r²SCAN+rVV10 shifted to the HSE06 gap run on C14H15Cl2NS (space group P-1) finished: refractive index at long wavelengths = 1.77, electronic permittivity = 3.13, refractive index at 589 nm = 1.81, birefringence at long wavelengths = 0.219, birefringence at 589 nm = 0.243, Abbe number = 28
r²SCAN+SOC run on thulium aluminum borate (space group R32), positive charge carriers (holes) (remark: The holes are so heavy that they may hop rather than move in bands, which the calculation assumes) finished: Seebeck coefficient at 600 K (doping 1e+18 per cm³) = 913 μV/K, Seebeck coefficient at 600 K (doping 1e+19 per cm³) = 715 μV/K, Seebeck coefficient at 600 K (doping 1e+20 per cm³) = 517 μV/K, Seebeck coefficient at 600 K (doping 1e+21 per cm³) = 323 μV/K
HSE run on CaMn4O8 (space group P21/c) finished: energy of formation = -2.03 eV per atom
r²SCAN run on HfZrO (space group P3m1) finished: states at the Fermi level per eV per atom of its element (Hf 5d) = 0.32, states at the Fermi level per eV per atom of its element (Zr 4d) = 0.33, states at the Fermi level per eV per atom of its element (O 2p) = 0.039
r²SCAN with HSE06 band edges run on CdSiAsP (space group Cc), silicon vacancy finished: transition level above valence band (+2/+1) = 0.50 eV, transition level below conduction band (+2/+1) = 1.32 eV, transition level above valence band (+1/0) = 0.60 eV, transition level below conduction band (+1/0) = 1.22 eV, transition level above valence band (0/-2) = 1.25 eV, transition level below conduction band (0/-2) = 0.57 eV
r²SCAN run on Na2MgSiO4 (space group Pna21), T = 300 K finished: lattice thermal conductivity = 1.7 W/(m K), isotopically pure lattice thermal conductivity = 1.7 W/(m K), lattice thermal conductivity in 100 nm grains = 1.5 W/(m K), lattice thermal diffusivity = 0.73 mm²/s, isochoric heat capacity = 2.37 MJ/(m³ K)
r²SCAN run on FePd3 (space group R-3m) finished: states at the Fermi level per eV per atom of its element (Fe 3d) = 0.91, states at the Fermi level per eV per atom of its element (Pd 4d) = 0.51
r²SCAN+rVV10 run on a-Si29.6Ti2.4Al1.7O66.4 (remark: a learned potential made the glass; this method failed its lab check; its conductivities tend to be low) finished: Allen-Feldman thermal conductivity (600 K) = 1.12 W/(m K)
r²SCAN+rVV10 run on C8H24F6N7NiP (space group P-1) finished: field gradient Vzz (Ni) = -6.13 ×10²¹ V/m², field gradient's asymmetry (Ni) = 0.63, quadrupole coupling size (Ni) = 24.0 MHz, highest NQR line (Ni) = 12.8 MHz, field gradient Vzz (P) = -0.079 ×10²¹ V/m², field gradient's asymmetry (P) = 0.87
r²SCAN+U run on wurtzite cobalt monoxide (remark: without scattering by spins) finished: lattice thermal conductivity along a at 300 K by the Boltzmann equation in r2SCAN+U = 52.73 W/(m K), lattice thermal conductivity along b at 300 K by the Boltzmann equation in r2SCAN+U = 52.73 W/(m K), lattice thermal conductivity along c at 300 K by the Boltzmann equation in r2SCAN+U = 59.91 W/(m K), lattice thermal conductivity in its best direction at 300 K by the Boltzmann equation in r2SCAN+U = 59.91 W/(m K), mean lattice thermal conductivity with one isotope of each element at 300 K by the Boltzmann equation in r2SCAN+U = 55.15 W/(m K)
r²SCAN+SOC run on tin(II) sulfide (space group P-1) (remark: The undoped crystal's own electrons and holes change the coefficient by 10 μV/K or more up to 10¹⁸ per cm³ at 900 K, and the second set's often at heavier doping and lower temperature too. Those values hang on the gap, and on giving electrons and holes the same relaxation time. r2SCAN usually makes a gap too narrow. HSE06 gives these bands a gap of 0.99 eV) finished: undoped Seebeck coefficient with scattering by density of states (600 K) = -444 μV/K, undoped Seebeck coefficient with scattering by density of states (900 K) = -360 μV/K
r²SCAN+rVV10 and r²SCAN run on MgHg2CdS4 (space group I-42m) finished: strongest infrared line = 225 cm-1, strongest infrared line's intensity = 948 km/mol, total infrared intensity = 2770 km/mol, highest polar longitudinal frequency = 365 cm-1
r²SCAN run on Sc3PtSi3 (space group C2/m) finished: permittivity at 633 nm (ε1) = 4.7, permittivity at 633 nm (ε2) = 16
r²SCAN+rVV10 run on a-ZrO2–SiO2–TiO2 (58 mol% ZrO2, 23 mol% SiO2, 19 mol% TiO2) (remark: a learned potential made the glass) finished: density = 4.44 g/cm³
r²SCAN run on δ-Lu6UO12 finished: energy above hull = 0.0 meV/atom, cohesive energy = 7.25 eV/atom, density = 9.69 g/cm³, formation energy with spin-orbit coupling = -3.807 eV/atom
r²SCAN run on Zr5Ge3N(10-10) (space group P63/mcm), Ge termination above Zr finished: tensile surface stress averaged over directions = 3.1 N/m
r²SCAN run on hardystonite (Ca2ZnSi2O7), (110) surface, half a plane of Zn termination above 2 O finished: filled surface states above valence top = 0.73 eV, empty surface states below conduction bottom = 0.15 eV, tensile surface stress averaged over directions = 0.8 N/m
HSE run on MgB12C2 (space group Imma) finished: calculated band gap = 2.94 eV
r²SCAN run on Hf2Al3(111) (space group Fdd2), Al termination above Al and Hf finished: work function = 4.23 eV
r²SCAN run on Mn3GaO6 (space group Ia-3) finished: shear modulus = 87 GPa, Young's modulus = 226 GPa
r²SCAN run on Ba4Ga2O7 (space group P21/c) finished: vibrational free energy (50 K) = 47 meV/atom, vibrational free energy (100 K) = 43 meV/atom, vibrational free energy (200 K) = 27 meV/atom, vibrational free energy (298 K) = 1 meV/atom, vibrational free energy (600 K) = -118 meV/atom, vibrational free energy (1000 K) = -333 meV/atom
HSE run on K3Y3NpSe8 (space group R-3m) finished: calculated band gap = 2.37 eV
r²SCAN+rVV10 run on LaSe2I2 (space group P-1) finished: electron mass (at 3° from b) = 2.0 m_e, electron mass (at 5° from a) = 20 m_e
r²SCAN+rVV10 and HSE06 run on Cs2RhOCl5 (space group Cmcm) finished: highest polar longitudinal frequency = 782 cm-1